DFT results

1. Al6InMgBa2 in C222, No. 21: PET-OMat-S (machine-learned potential) conventional cell volume (Z = 2) 506.5 Å³, volume per atom 25.32 Å³
2. Fe3Ru3TiHf2Ge3 in Imm2, No. 44: r²SCAN unit-cell volume 329.5 Å³, number of formula units Z 2
3. niobium monoxide in Pm-3m, No. 221: r²SCAN+rVV10 unit cell volume 74.58 Å³, number of formula units Z 3
4. ilmenite-type lithium tantalate: GGA-PBEsol cell volume (hexagonal axes, Z = 6) 333.7 Å³